Calculated properties

Crystal; Symmetry; Theory; Result
ZB InP; -; HSE06+D3; "unit cell volume 198.2 Å³; number of atoms in the cell 8"
tetragonal Cu2GaBS4; No. 82; r2SCAN; conventional cell volume (16 atoms) 260.0 Å³
rhombohedral ordered Mg0.2Cd0.8Se; No. 160; r2SCAN; volume of the conventional unit cell (hexagonal axes, 30 atoms) 849.8 Å³
delafossite InCuO2; -; MACE-MPA-0 (machine-learned potential); "conventional cell volume (hexagonal axes) 172.8 Å³; number of formula units Z 3"
hexagonal HfPdGa; No. 187; WC; "volume of the unit cell 50.03 Å³; number of atoms in the cell 3"
trigonal Rh5Pd; No. 164; r2SCAN; "unit cell volume 83.75 Å³; number of atoms in the cell 6; volume per atom 13.96 Å³"
monoclinic CsSc4S6; No. 11; r2SCAN; conventional cell volume (Z = 2) 549.3 Å³
monoclinic ScBi4SbTe9; No. 8; rVV10; unit-cell volume (Z = 2) 1051 Å³
cubic Zn7Al; No. 225; HISS; "conventional cell volume (Z = 4) 487.1 Å³; volume per atom 15.22 Å³"
trigonal Li6PdSi2; No. 156; r2SCAN; cell volume (Z = 1) 124.6 Å³
hexagonal U3ZrSb5; No. 193; r2SCAN; cell volume (Z = 2) 476.6 Å³
monoclinic Ag3Pd2Sn; No. 5; rev-vdW-DF2; "conventional cell volume (12 atoms) 210.8 Å³; volume per atom 17.57 Å³"
Pt2Zn3; P63/mmc; r2SCAN; "conventional cell volume (10 atoms) 169.9 Å³; volume per atom 16.99 Å³"
rhombohedral TiZrTaSe6; No. 146; rVV10; volume of the conventional unit cell (hexagonal axes, 27 atoms) 641.4 Å³
ilmenite-type MgGeO3; -; r2SCAN; "unit cell volume (hexagonal axes, 30 atoms) 290.7 Å³; volume per atom 9.691 Å³"
orthorhombic HfFeSi3; No. 65; r2SCAN; "cell volume V (20 atoms) 296.4 Å³; volume per atom 14.82 Å³"